Crystal  Symmetry  System  Functional  Remark  Result
Mg2MnSbO6  P1  at 600 K  r2SCAN+U  -  median mean free path Λ of thermal energy carriers 23 nm; median group speed of heat-conducting phonon modes 4.1 km s⁻¹; median lifetime of heat-carrying phonons 4.7 ps
monoclinic SnGa4Ag5  C2/m  -  r2SCAN meta-GGA  -  unscreened Drude plasma energy 6.37 eV; minimum principal-axis bare plasma energy ħω_p,min 5.36 eV; lowest plasmon energy ħω_pl 10.74 eV; localized surface plasmon resonance quality factor −ε1/ε2 at 633 nm 1.7; fraction of incident sunlight absorbed by an opaque specimen 16 %; T_vis of a 10 nm film 17 %
AlBNP  Pmm2  -2.4% uniaxial strain along [001]  rSCAN  -  near-Fermi-level density of states (DOS, window half-width ≈ 0.2 eV) 0.146 states/eV per atom
rhombohedral InPt6La2B  R-3m  -  r2SCAN meta-GGA  -  plasma frequency ωp 1.98 eV; root-mean-square Fermi velocity 3.83 ×10⁵ m/s; figure of merit ρ0λ 53.1 ×10⁻¹⁶ Ω m²; min. plasma freq. 1.85 eV; largest principal value of ωp 2.04 eV; ρ0λ along the best axis 50.9 ×10⁻¹⁶ Ω m²
monoclinic WNb3B4  Pm  -  r2SCAN meta-GGA  metallic, and in good metals electrons carry most of the heat  bulk-to-shear modulus ratio 1.39; longitudinal wave speed cL 7.80 km s⁻¹; shear sound velocity 4.73 km s⁻¹; vm 5.22 km s⁻¹; Debye temperature 697 K; minimum lattice thermal conductivity κ_min 1.9 W m⁻¹ K⁻¹
orthorhombic Zn5Au5Nd2(112) slab  Pmmm  -  r2SCAN meta-GGA  -  E_vac − EF 3.9 eV
TaV4B6  Cmmm  -  r2SCAN meta-GGA  -  ΔEf -0.9 eV atom⁻¹
monoclinic Cs2GeO2S  C2/m  -  r2SCAN+rVV10  -  calculated lowest direct bandgap 3.61 eV
CuAlSnSe4  I-4  -1% biaxial strain in the (001) plane  r2SCAN meta-GGA  -  lowest optical phonon frequency at Γ (imaginary shown as negative) 67.29 cm⁻¹
monoclinic Y2HoCs3S6  C2/m  -  r2SCAN+rVV10  -  hole effective mass along b 0.73 m₀; hole effective mass along the a axis 0.73 m₀; hole effective mass perpendicular to the ab plane 4.8 m₀
monoclinic C4H6CoO6  P2_1/c  -  r2SCAN+U+rVV10  -  calculated lowest direct bandgap 3.64 eV
trigonal Zn3CdMg2Se6  P3m1  -  r2SCAN meta-GGA  -  lowest optical phonon frequency at Γ (imaginary shown as negative) 25.17 cm⁻¹; one-third of the trace of the high-frequency dielectric tensor 5.561; n∞ (orientational average) 2.358
tetragonal In2Cu2Pt4B  I4/mmm  -  r2SCAN meta-GGA  -  nearest-neighbour Pt–B distance 2.07 Å; nearest-neighbour Cu–B distance 2.14 Å; nearest-neighbour Pt–In distance 2.86 Å
rhombohedral Ga2Fe3  R-3m  -  r2SCAN meta-GGA  -  mass density 7.44 g cm⁻³; energy relative to competing phases 64 meV/atom; cohesive energy Ec 3.99 eV atom⁻¹; DOS(EF) 0.48 per eV per atom
monoclinic C11H16ClN5O2  Cc  -  r2SCAN+rVV10 shifted to the HSE06 gap  -  refractive index n along [010] at λ = 589 nm 1.67; refractive index (589 nm, 6° from c) 1.70; index of refraction at 589 nm approximately perpendicular to the bc-plane 1.84
orthorhombic GaNb4C2  Cmcm  -  the RPA on formation and cohesion (on r2SCAN's orbitals)  -  formation energy in the random phase approximation -0.60 eV atom⁻¹; cohesive energy in the random-phase approximation 7.00 eV atom⁻¹
orthorhombic BiSnNb  Fddd  -  r2SCAN meta-GGA  -  L* (CIELAB colour) 78; a* 1; CIE b* -1; CIELAB chroma C* 2
rhombohedral CsSeF6  R-3m  -  r2SCAN meta-GGA  -  nearest-neighbour Se–F distance 1.83 Å; nearest-neighbour Cs–F distance 3.12 Å
monoclinic SrSbAs  Cm  -  r2SCAN+rVV10  -  fraction of incident sunlight absorbed by an opaque specimen 60 %; T_vis of a 10 nm film 32 %; energy width ΔE of the hyperbolic window 0.00 eV; average interband ε₂ between 800 and 2500 nm 10
cubic SnMnV6  Pm-3  double counting: fixed, bands: r2scan, kelvin: 600  r2SCAN+DMFT at 600 K with a fixed double counting, paramagnetic  -  DMFT bandgap Eg in the PM phase 0.0 eV; mass renormalisation factor within DMFT 1.27; long-time local moment from DMFT 0.27 Bohr magnetons; DMFT local moment μ_loc (instantaneous) 2.08 Bohr magnetons
chalcopyrite cadmium tin phosphide  -  In-for-Cd substitution (In_Cd)  HSE06 hybrid DFT  further charges may be stable  (1+/0) CTL above the VBM 1.20 eV; donor ionization energy (1+/0) 0.00 eV
ZrPt2  I4/mmm  -  PET-OMat-S (machine-learned potential)  -  single-crystal elastic constant C44 61.43 GPa; Voigt-Reuss-Hill Poisson ratio ν_VRH 0.362
tetragonal RbCs2SeF  P4/mmm  -  r2SCAN+rVV10  -  basal-plane hole effective mass 2.0 m₀; mh* along c 0.64 m₀
tetragonal Ag2Ba3Si2Te8  I-42d  temperature: 300  Boltzmann equation in PET-MAD, on a structure that the potential relaxed and DFT didn't  -  mean relative phonon linewidth at 300 K (BTE, machine-learning potential) 13.32 %
rhombohedral Ta4Na2O11  R-3c  N-for-O substitution (N_O), 18e Wyckoff site, (x, y, z) = (0.75, 0, 0.25)  r2SCAN with HSE06 band edges  further charges may be stable  spectral width of the emission at T = 300 K (e⁻ capture, initial q = 0) 0.67 eV
triclinic lithium nickel fluorosulfate  P-1  -  r2SCAN+U  -  ΔEf -1.9 eV atom⁻¹
NbPt on top of HfSiO4  -  -  r2SCAN meta-GGA  a learned potential made the glass  work function of the separated electrode 4.08 eV; W_sep (unrelaxed) 1.70 J m-2
rhombohedral PdCoO2(01-15) on top of orthorhombic YGe3(010)  -  -  r2SCAN+rVV10  -  work of separation (WoS) 3.32 J m-2; shortest distance across the interface 2.16 Å; contact potential difference Φ(PdCoO2) − Φ(YGe3) 1.45 eV
Gd3LuV4O16  C222  -  r2SCAN meta-GGA  -  E above hull 3 meV/atom; cohesive energy Ec 6.60 eV atom⁻¹; mass density 5.67 g cm⁻³
cubic ZrFeSr2O6  Fm-3m  -  r2SCAN+U  -  largest sphere-integrated spin magnetic moment 3.55 Bohr magnetons
monoclinic Sc8C2N3  C2/m  -  r2SCAN meta-GGA  -  N_3d(EF) of Sc in states/(eV·Sc atom) 0.46; N_2p(EF) of C in states/(eV·C atom) 0.042; N_2p(EF) of N in states/(eV·N atom) 0.020
orthorhombic AlCaKTe3  Cmcm  -  r2SCAN+rVV10  -  average partial charge on potassium by Bader partitioning 0.82 e; average partial charge on calcium by Bader partitioning 1.46 e; average partial charge on aluminum by Bader partitioning 1.94 e; average partial charge on tellurium by Bader partitioning -1.41 e